First-principles data

compound & space group & method & result \\
\hline
B2 TiOs & - & vdW-DF2 & unit cell volume (Z = 1) 31.42 Å³; volume per atom 15.71 Å³ \\
Bi2 Hg1 Pu1 & No. 129 & r²SCAN & unit cell volume (8 atoms) 227.1 Å³ \\
Hf1 O4 Sn2 & No. 135 & r²SCAN & unit cell volume (28 atoms) 481.9 Å³ \\
LaNiCuGa & R3m & r2SCAN+rVV10 & volume of the conventional unit cell (hexagonal axes, Z = 3) 223.9 Å³; volume per atom 18.66 Å³ \\
Ba8 Ca3 Nb5 O24 & No. 139 & r²SCAN & unit cell volume 1196 Å³; number of atoms in the cell 80 \\
Zr3NbMn8 & Cm & r²SCAN & unit-cell volume (Z = 2) 386.9 Å³ \\
AgScPt2Ga2 & P-3m1 & PET-MAD-S 1.6 (machine-learned potential) & cell volume V (Z = 1) 98.00 Å³; volume per atom 16.33 Å³ \\
Pd3 Sc2 Y1 & No. 123 & r²SCAN & cell volume V (Z = 1) 114.1 Å³ \\
La1 Mn1 Si2 & No. 63 & r²SCAN & volume of the conventional unit cell 315.4 Å³; number of atoms in the cell 16 \\
Nb2 Se3 Te1 & No. 187 & r2SCAN+rVV10 & conventional cell volume 283.1 Å³; number of formula units Z 2; volume per atom 23.59 Å³ \\
Cu1 Ru3 & No. 25 & MACE-MPA-0 (machine-learned potential) & unit cell volume 53.51 Å³; number of atoms in the cell 4 \\
Bi1 Cd1 Ni4 & No. 216 & r²SCAN & cell volume 342.0 Å³; number of atoms in the cell 24 \\
In1 Ir2 Mg4 Sn1 & No. 187 & r²SCAN & unit-cell volume (8 atoms) 153.5 Å³ \\
HfCoGe2 & P4/nmm & PET-OMat-S (machine-learned potential) & cell volume V 127.2 Å³; number of atoms in the cell 8; volume per atom 15.90 Å³ \\
Fe3 N1 & No. 20 & r²SCAN & cell volume (16 atoms) 167.5 Å³ \\
La4 Sc1 & No. 139 & PET-OMat-S (machine-learned potential) & cell volume 343.6 Å³; number of formula units Z 2 \\
MnP-type PtGe & Pnma & r2SCAN+rVV10 & unit cell volume (8 atoms) 130.0 Å³ \\
CuO & P42/mmc & SevenNet-l3i5 (machine-learned potential) & unit-cell volume (Z = 2) 44.53 Å³; volume per atom 11.13 Å³ \\
Li3 P1 S3 & No. 160 & r²SCAN & conventional cell volume (hexagonal axes) 382.6 Å³; number of formula units Z 3 \\
RuNi & P3m1 & GGA-PBE & volume of the unit cell 75.39 Å³; number of atoms in the cell 6 \\
Y7BiN7 & P4/mmm & r²SCAN & cell volume V (15 atoms) 236.5 Å³ \\
As1 Be1 Cs1 & No. 12 & r²SCAN & unit cell volume 351.3 Å³; number of formula units Z 4 \\
Al2 S1 Se1 & No. 156 & PBE+D3(BJ) & unit cell volume 183.5 Å³; number of atoms in the cell 8 \\
HfRuAl2 & F-43m & LDA & conventional cell volume 241.9 Å³; number of formula units Z 4; volume per atom 15.12 Å³ \\
CrGa & Pm-3m & r2SCAN-L & unit cell volume (2 atoms) 28.85 Å³ \\
NaLa3I4 & P-3m1 & GGA-PBEsol & unit cell volume 250.4 Å³; number of atoms in the cell 8 \\
Ag3 Sr1 & No. 194 & HSE06 & unit cell volume (Z = 2) 203.2 Å³ \\
Br1 Cd1 F1 & No. 74 & r²SCAN & unit cell volume (Z = 4) 277.2 Å³ \\
Mg1 Se2 Te2 Zn3 & No. 156 & HSE06 & unit cell volume 216.7 Å³; number of atoms in the cell 8 \\
cubic AlSb & - & optB86b-vdW & unit cell volume (8 atoms) 238.4 Å³; volume per atom 29.80 Å³ \\
Ti5Cu & P-62m & r²SCAN & unit cell volume (6 atoms) 97.56 Å³ \\
Ca1 Co1 F6 & No. 166 & r2SCAN+rVV10 & volume of the conventional unit cell (hexagonal axes) 275.8 Å³; number of formula units Z 3 \\